DFT results

According to LDA, RuO<sub>2</sub> (ruthenium dioxide) [Pa-3] has a volume of the conventional unit cell of 110.1 Å³ and a number of atoms in the cell of 12.
At the r²SCAN level, Ta3Cr3C [Fd-3m] shows a volume of the conventional unit cell of 1502 Å³, a number of formula units Z of 16 and a volume per atom of 13.41 Å³.
According to r²SCAN, GaBNP [P3m1] has a volume of the conventional unit cell (Z = 2) of 96.89 Å³.
At the r2SCAN+rVV10 level, Ag<sub>2</sub>Hg<sub>5</sub>Al<sub>4</sub>Se<sub>12</sub> [P2<sub>1</sub>] shows a volume of the conventional unit cell of 1213 Å³ and a number of formula units Z of 2.
According to r²SCAN, In3TiAl2Sb6 [Pmm2] (remark: doubtful: the cell isn't fully relaxed) has a volume of the conventional unit cell of 392.6 Å³ and a number of atoms in the cell of 12.
According to CHGNet 0.3.0 (machine-learned potential), HfNbV<sub>2</sub>O<sub>8</sub> [P2/m] has a volume of the conventional unit cell of 138.0 Å³, a number of formula units Z of 1 and a volume per atom of 11.50 Å³.
According to SevenNet-l3i5 (machine-learned potential), Cs<sub>2</sub>MoO<sub>2</sub>S<sub>2</sub> [C2/c] has a volume of the conventional unit cell (28 atoms) of 887.9 Å³.
At the r2SCAN+rVV10 level, C<sub>6</sub>H<sub>4</sub>Br<sub>2</sub>S<sub>3</sub> [P2<sub>1</sub>/c] shows a volume of the conventional unit cell of 907.8 Å³, a number of formula units Z of 4 and a volume per atom of 15.13 Å³.
At the GGA-PBEsol level, AgCdHgAlS<sub>4</sub> [Ama2] shows a volume of the conventional unit cell (Z = 4) of 735.0 Å³.
According to GGA-PBE, CaZn2PAs [P2/m] has a volume of the conventional unit cell (Z = 1) of 112.3 Å³.
According to B3LYP, Ca(N<sub>3</sub>)<sub>2</sub> (calcium azide) [Fddd] has a volume of the conventional unit cell of 772.2 Å³, a number of atoms in the cell of 56 and a volume per atom of 13.79 Å³.
According to MACE-MPA-0 (machine-learned potential), TaNbO<sub>5</sub> [Pmm2] has a volume of the conventional unit cell (14 atoms) of 202.1 Å³.
At the PET-OMAD-S (machine-learned potential) level, Ta<sub>2</sub>AuAg [Pmma] shows a volume of the conventional unit cell of 137.4 Å³ and a number of formula units Z of 2.
At the r²SCAN level, ScMg<sub>11</sub>Cd [C2/m] shows a volume of the conventional unit cell (26 atoms) of 591.2 Å³.
According to r2SCAN+rVV10, C<sub>2</sub>Cl<sub>4</sub>F<sub>2</sub> [C2/m] has a volume of the conventional unit cell of 301.8 Å³ and a number of atoms in the cell of 16.
According to r²SCAN, FeB (iron monoboride) [Cmcm] has a volume of the conventional unit cell of 64.44 Å³ and a number of atoms in the cell of 8.
At the r²SCAN level, BaCmF<sub>5</sub> [C2/c] shows a volume of the conventional unit cell of 444.9 Å³ and a number of atoms in the cell of 28.
At the MACE-MPA-0 (machine-learned potential) level, Cs2Li4AsSb [Pmm2] shows a volume of the conventional unit cell of 241.7 Å³ and a number of formula units Z of 1.
At the r2SCAN+rVV10 level, Ag<sub>2</sub>BaS<sub>2</sub> [I4/mmm] shows a volume of the conventional unit cell (10 atoms) of 223.0 Å³ and a volume per atom of 22.30 Å³.
At the PET-MAD-S 1.6 (machine-learned potential) level, Zr<sub>2</sub>Nb<sub>2</sub>CN [P3m1] shows a volume of the conventional unit cell (6 atoms) of 92.78 Å³ and a volume per atom of 15.46 Å³.
According to MACE-MPA-0+D3(BJ) (machine-learned potential), Ga<sub>2</sub>AsP [Cm] has a volume of the conventional unit cell (24 atoms) of 519.1 Å³.
At the SCAN+rVV10 level, Zr<sub>3</sub>MnO [Pm-3m] shows a volume of the conventional unit cell of 87.08 Å³ and a number of formula units Z of 1.
According to HISS, famatinite-type Cu<sub>3</sub>AsSe<sub>4</sub> has a volume of the conventional unit cell (Z = 2) of 342.3 Å³ and a volume per atom of 21.40 Å³.
According to r²SCAN, Sc4MgGa5 [P4/mmm] has a volume of the conventional unit cell of 186.1 Å³, a number of formula units Z of 1 and a volume per atom of 18.61 Å³.
At the r2SCAN+rVV10 level, AgWO<sub>3</sub>(OH)·H<sub>2</sub>O [P2<sub>1</sub>] shows a volume of the conventional unit cell (Z = 2) of 205.6 Å³.
At the PET-OMat-S (machine-learned potential) level, Ge<sub>4</sub>Si [Imma] shows a volume of the conventional unit cell (20 atoms) of 462.3 Å³.
According to PET-MAD-S 1.6 (machine-learned potential), AlB2-type zirconium diboride has a volume of the conventional unit cell of 30.79 Å³ and a number of formula units Z of 1.
At the r²SCAN level, BaPtGa [P213] shows a volume of the conventional unit cell (Z = 4) of 324.7 Å³.
At the r2SCAN+rVV10 level, Mg<sub>5</sub>TeSe<sub>3</sub>S [P1] shows a volume of the conventional unit cell of 265.7 Å³ and a number of formula units Z of 1.
At the PET-OMat-S (machine-learned potential) level, SrPd<sub>3</sub>Ge [Imma] shows a volume of the conventional unit cell of 427.4 Å³ and a number of formula units Z of 4.
According to SevenNet-l3i5 (machine-learned potential), SiC (silicon carbide) [P3m1] has a volume of the conventional unit cell (10 atoms) of 105.0 Å³.
At the r²SCAN level, CdNpF<sub>6</sub> [R-3] shows a volume of the conventional unit cell (hexagonal axes, Z = 3) of 425.3 Å³.